Calculated properties

With r²SCAN+rVV10, we obtain for C9H7NO (P21/c, monoclinic) an O-site Vzz of 13.3 ×10²¹ V/m², a quadrupole asymmetry parameter for oxygen of 0.30, an abs(CQ) for O of 8.25 MHz, an O NQR frequency ν_NQR (highest line) of 2.43 MHz, a N-site Vzz of -5.98 ×10²¹ V/m² and a quadrupole asymmetry parameter for nitrogen of 0.43.